Calculated properties

HfVSb (I4/mmm), (110) plane strained biaxially by +1%, remaining dimensions unchanged by r2SCAN => average DOS within approximately ±0.2 eV of the Fermi level 0.523 states/eV per atom, energy relative to the unstrained structure 4.289 meV atom⁻¹, mean in-plane stress σ∥ (positive = tensile) 3.457 GPa
Ti2N (dititanium nitride) (P-3m1) by MS-B86bl => average DOS within approximately ±0.2 eV of the Fermi level 0.962 states/eV per atom, average band velocity magnitude at EF 2.325 10⁵ m/s
Co2Pt (P-3m1), (0001) plane strained biaxially by +2%, remaining dimensions unchanged by PBEsol => average DOS within approximately ±0.2 eV of the Fermi level 0.906 states/eV per atom, average band velocity magnitude at EF 3.818 10⁵ m/s, spin polarization near EF -61.06 %, maximum spin magnetic moment on a single atom 1.795 Bohr magnetons, atomic orbital magnetic moment (most magnetic element) 0.094 Bohr magnetons, energy relative to the unstrained structure 17.60 meV atom⁻¹
TiCo5Al4 (P4/mmm), uniaxially strained by +2% along [110] by r2SCAN (remark: doubtful) => average DOS within approximately ±0.2 eV of the Fermi level 0.336 states/eV per atom, spin polarization near EF 36.54 %, maximum spin magnetic moment on a single atom 0.687 Bohr magnetons
PdPtAgGa (I4/mmm) by LDA => average DOS within approximately ±0.2 eV of the Fermi level 0.274 states/eV per atom
Au3AgCu2 (P4/mmm) by r2SCAN+rVV10 => average DOS within approximately ±0.2 eV of the Fermi level 0.267 states/eV per atom
AlGaTe2 (P4/nmm) by AM05 (remark: doubtful: the k-mesh, or the interpolation on it, may be too coarse) => average DOS within approximately ±0.2 eV of the Fermi level 0.422 states/eV per atom
TiSnS2Se2 (Cm) by r2SCAN+rVV10 => average DOS within approximately ±0.2 eV of the Fermi level 0.197 states/eV per atom
Ti3Co3Al2 (R32), on the lattice of Mo3Co3Al2 by PBEsol => average DOS within approximately ±0.2 eV of the Fermi level 0.951 states/eV per atom
AlB2 (aluminum diboride) (P6/mmm), uniaxial strain ∥ [0001]: +1%, transverse dimensions constant by LDA => average DOS within approximately ±0.2 eV of the Fermi level 0.124 states/eV per atom, energy relative to the unstrained structure 1.292 meV atom⁻¹, applied uniaxial stress (σ > 0 for tension) 4.733 GPa
C15b MgCu4Sn, (001) plane strained biaxially by +2%, remaining dimensions unchanged by PBEsol => average DOS within approximately ±0.2 eV of the Fermi level 0.158 states/eV per atom, energy relative to the unstrained structure 8.897 meV atom⁻¹, mean in-plane stress σ∥ (positive = tensile) 4.795 GPa
Pd8TeS (P-4), (001) plane strained biaxially by -2.4% by HSE06 => average DOS within approximately ±0.2 eV of the Fermi level 0.340 states/eV per atom, energy relative to the unstrained structure 8.480 meV atom⁻¹, mean in-plane stress σ∥ (positive = tensile) -3.447 GPa